Q: What does PBEsol+DMFT give for PdNi2Ga [P4/mmm] (-1.6% biaxial strain parallel to (110))?
A: The electronic heat capacity coefficient is 23.668 mJ/(mol K²).

Task: estimate the r²SCAN, harmonic result for Ag8In8OTe7Se8 [C2].
Answer: ratio of the frequencies just above and just below the lowest phonon gap in r2SCAN (1 for a gapless spectrum) 1.14, zero-point energy (r2SCAN) 21.7 meV/atom and r2SCAN vibrational entropy at 298 K 1459 J/(mol K)

Q: What does r²SCAN+U give for EuAmZrVO6 [Cm]?
A: The energy above the hull (EAH) is 18 meV/atom, the DOS at the Fermi level is 0.84 per eV per atom, the γ_bare is 19.7 mJ/(mol K²), the density ρ is 8.25 g/cm³ and the DFT+SOC formation energy is -3.302 eV atom⁻¹.

Task: estimate the r2SCAN result for CaPd4 [Imma].
Answer: energy above the hull (EAH) 78 meV/atom, cohesive energy per atom 4.08 eV atom⁻¹, DOS at the Fermi level 0.75 per eV per atom, γ_bare 8.85 mJ/(mol K²) and density ρ 9.12 g/cm³

Task: estimate the r²SCAN+rVV10 result for C6H4CuN5 [P-1].
Answer: 50 K vibrational entropy 18 J/(mol K), 100 K vibrational entropy 51 J/(mol K), 200 K vibrational entropy 117 J/(mol K), 298 K vibrational entropy 171 J/(mol K), 600 K vibrational entropy 322 J/(mol K) and 1000 K vibrational entropy 474 J/(mol K)

Task: estimate the r2SCAN result for Fe2NiPt [I-4m2].
Answer: energy above the hull (EAH) 48 meV/atom, cohesive energy per atom 5.11 eV atom⁻¹, DOS at the Fermi level 0.73 per eV per atom, γ_bare 6.88 mJ/(mol K²), density ρ 11.98 g/cm³ and DFT+SOC formation energy -0.194 eV atom⁻¹

Q: What does PBEsol+DMFT give for Ti2Co3Ir3 [R-3m] (1 + 1 superlattice)?
A: The electronic heat capacity coefficient is 25.536 mJ/(mol K²).

Q: What does r2SCAN give for Zr3Mo4 [I4/mmm]?
A: The energy above the hull (EAH) is 96 meV/atom, the cohesive energy per atom is 5.67 eV atom⁻¹, the DOS at the Fermi level is 0.86 per eV per atom, the γ_bare is 14.14 mJ/(mol K²) and the density ρ is 8.47 g/cm³.

Q: What does r2SCAN give for ZrTiNi2Cu2Al2 [P-4m2]?
A: The energy above the hull (EAH) is 20 meV/atom, the cohesive energy per atom is 4.83 eV atom⁻¹, the DOS at the Fermi level is 0.45 per eV per atom, the γ_bare is 8.40 mJ/(mol K²) and the density ρ is 6.63 g/cm³.

Q: What does r2SCAN give for Ba2ZrTiN4 [P4mm]?
A: The 50 K vibrational entropy is 20.0 J/(mol K), the 100 K vibrational entropy is 60.0 J/(mol K), the 200 K vibrational entropy is 134.4 J/(mol K), the 298 K vibrational entropy is 193.6 J/(mol K), the 600 K vibrational entropy is 317.6 J/(mol K) and the 1000 K vibrational entropy is 415.2 J/(mol K).

Q: What does r²SCAN+rVV10 give for CdBi2 [Pnnm]?
A: The energy above the hull (EAH) is 77 meV/atom, the cohesive energy per atom is 2.06 eV atom⁻¹, the DOS at the Fermi level is 0.47 per eV per atom, the γ_bare is 3.30 mJ/(mol K²), the density ρ is 9.63 g/cm³ and the DFT+SOC formation energy is 0.095 eV atom⁻¹.

Task: estimate the PBEsol+DMFT result for CuCo3Ni2 [Amm2].
Answer: electronic heat capacity coefficient 131.88 mJ/(mol K²)

Q: What does r2SCAN give for LaIrC2 [Amm2]?
A: The energy above the hull (EAH) is 46 meV/atom, the cohesive energy per atom is 6.96 eV atom⁻¹, the DOS at the Fermi level is 0.17 per eV per atom, the γ_bare is 1.56 mJ/(mol K²), the density ρ is 9.70 g/cm³ and the DFT+SOC formation energy is -0.379 eV atom⁻¹.

Q: What does r²SCAN, harmonic, at constant volume give for ScPd2In4 [P4/mmm] (element: Pd, at: M)?
A: The harmonic heat capacity CV at 298 K (r2SCAN) is 168.7 J/(mol K).

Q: What does r²SCAN+U give for MnSc2VO6 [P1]?
A: The isochoric molar heat capacity at 50 K is 17 J/(mol K), the isochoric molar heat capacity at 100 K is 65 J/(mol K), the isochoric molar heat capacity at 200 K is 149 J/(mol K), the isochoric molar heat capacity at 298 K is 191 J/(mol K), the isochoric molar heat capacity at 600 K is 232 J/(mol K) and the isochoric molar heat capacity at 1000 K is 243 J/(mol K).

Task: estimate the r2SCAN result for Y3Pt4In4 [Immm].
Answer: energy above the hull (EAH) 60 meV/atom, cohesive energy per atom 5.05 eV atom⁻¹, DOS at the Fermi level 0.52 per eV per atom, γ_bare 13.6 mJ/(mol K²), density ρ 10.48 g/cm³ and DFT+SOC formation energy -0.967 eV atom⁻¹

Task: estimate the r2SCAN result for Fe3NiRh4 [Pmmm].
Answer: energy above the hull (EAH) 11 meV/atom, cohesive energy per atom 5.22 eV atom⁻¹, DOS at the Fermi level 0.63 per eV per atom, γ_bare 11.76 mJ/(mol K²) and density ρ 10.03 g/cm³

Q: What does r2SCAN give for Ta5Nb4Ru [P4/mmm]?
A: The energy above the hull (EAH) is 39 meV/atom, the cohesive energy per atom is 7.29 eV atom⁻¹, the DOS at the Fermi level is 1.02 per eV per atom, the γ_bare is 24.2 mJ/(mol K²), the density ρ is 13.06 g/cm³ and the DFT+SOC formation energy is -0.113 eV atom⁻¹.

Q: What does r²SCAN+rVV10 give for SnSiP [Cmcm]?
A: The energy above the hull (EAH) is 74 meV/atom, the cohesive energy per atom is 3.98 eV atom⁻¹, the DOS at the Fermi level is 0.16 per eV per atom, the γ_bare is 1.14 mJ/(mol K²), the density ρ is 4.33 g/cm³ and the DFT+SOC formation energy is -0.038 eV atom⁻¹.

Q: What does r2SCAN give for Ba3Au4Ge4 [Immm]?
A: The energy above the hull (EAH) is 21 meV/atom, the cohesive energy per atom is 3.85 eV atom⁻¹, the DOS at the Fermi level is 0.50 per eV per atom, the γ_bare is 12.9 mJ/(mol K²), the density ρ is 8.78 g/cm³ and the DFT+SOC formation energy is -0.650 eV atom⁻¹.

Task: estimate the PBEsol+DMFT result for Ti2ZrMoS8 [P2/m].
Answer: electronic heat capacity coefficient 20.69 mJ/(mol K²)

Task: estimate the r2SCAN result for HfCu2 [I4/mmm].
Answer: energy above the hull (EAH) 60 meV/atom, cohesive energy per atom 4.84 eV atom⁻¹, DOS at the Fermi level 0.47 per eV per atom, γ_bare 3.30 mJ/(mol K²), density ρ 11.4 g/cm³ and DFT+SOC formation energy -0.123 eV atom⁻¹

Task: estimate the PBEsol+DMFT result for KNaCuS2 [Cmc21].
Answer: electronic heat capacity coefficient 7.075 mJ/(mol K²)

Task: estimate the r²SCAN+rVV10 result for C5H9N2NaO6 [P-1].
Answer: isochoric molar heat capacity at 50 K 60 J/(mol K), isochoric molar heat capacity at 100 K 122 J/(mol K), isochoric molar heat capacity at 200 K 202 J/(mol K), isochoric molar heat capacity at 298 K 264 J/(mol K), isochoric molar heat capacity at 600 K 386 J/(mol K) and isochoric molar heat capacity at 1000 K 460 J/(mol K)